Calculations on a hexagonal YGa₂(0001) contact to ferroelectric orthorhombic HfO₂(100) with r²SCAN+rVV10 with HSE06 band edges (remark: this method failed a lab check: a barrier's change between two metals on one substrate) yield an n-type Schottky barrier of 1.12 eV and a p-type Schottky barrier of 4.92 eV.
Calculations on an AlB2-type ThNi₂(10-11) contact to rhombohedral LiTaO₃(11-20) with r²SCAN+rVV10 with HSE06 band edges (remark: this method failed a lab check: a barrier's change between two metals on one substrate) yield an n-type Schottky barrier of 0.81 eV and a p-type Schottky barrier of 4.43 eV.